Zn₃BeS₄ (space group P4̄3m, no. 215), (310)-oriented surface, terminated by Zn (out of Zn₂S₂), with S, Zn₂S (out of Zn₂S₂), S, Be (out of ZnBe) and S beneath, from the bulk band edges; r2SCAN meta-GGA; surface ionization energy: 5.73 eV
MgCdAgInS4 (space group Cm), +3.6% shear strain between [001] and [010]; HSEsol; onset of strong absorption (10 per μm): 3.741 eV; reflectance at 589 nm: 17.22 %; refractive index at 589 nm: 2.409; extinction coefficient at 589 nm: 0.139; refractive index at 193 nm: 2.373; extinction coefficient at 193 nm: 1.392
TaCu₂Au₃ (space group P4/mmm, no. 123); r2SCAN meta-GGA; interband ε2 (0.5 eV): 82; interband ε2 (0.75 eV): 59; interband ε2 (1 eV): 41; interband ε2 (1.25 eV): 29; interband ε2 (1.5 eV): 18; interband ε2 (2 eV): 12
Sc(NO₃)₂(OH)·3H₂O (space group P1̄, no. 2); r2SCAN+rVV10; elastic constant (C24): -7.5 GPa; elastic constant (C25): -2.1 GPa; elastic constant (C26): -1.2 GPa; elastic constant (C34): -11.8 GPa; elastic constant (C35): 6.2 GPa; elastic constant (C36): -0.2 GPa
Y₂Ni₃GaSn₄ (space group P4̄m2, no. 115); r2SCAN meta-GGA; interband ε2 (0.5 eV): 43; interband ε2 (0.75 eV): 27; interband ε2 (1 eV): 20; interband ε2 (1.25 eV): 18; interband ε2 (1.5 eV): 20; interband ε2 (2 eV): 20
TaMoAuAl5 (space group Pmm2), +0.5% biaxial strain in the (100) plane; GGA-PBEsol; volume: 15.5 Å³ per atom
Sc₅IrZn₄ (space group P4/mmm, no. 123), (110)-oriented surface, film thickness 9.3 Å; BEEF-vdW (remark: doubtful: it includes the strain energy of another functional's geometry); surface energy: 1.34 J/m²
Ag₇Sn (space group Fm3̄m, no. 225), under biaxial strain of +0.5% in the (111) plane; r2SCAN meta-GGA; density of states within about 0.2 eV of the Fermi level: 0.242 states/eV per atom; energy relative to the unstrained cell: 0.472 meV/atom; mean in-plane stress, positive in tension: 0.836 GPa
EuAg₂Zn₃ (space group P6/mmm, no. 191); r2SCAN meta-GGA; resistivity times mean free path along worst axis: 12.3 ×10⁻¹⁶ Ω m²; spin polarisation of current: -21 %
Nb₂MoZn (space group P4/mmm, no. 123), -1.5% uniaxial strain parallel to [110]; PET-OMat-S (machine-learned potential) (remark: without LO-TO splitting); highest zone-center phonon frequency: 239 cm⁻¹
TaO2 (space group Pbca), at 300 K; r2SCAN meta-GGA; median free path (heat carriers): 53 nm; median speed (heat carriers): 2.7 km/s; median lifetime (heat carriers): 17 ps
Ba₆InSi₂ (space group Immm, no. 71); r2SCAN meta-GGA; electrons outside the atoms per formula unit: 0.46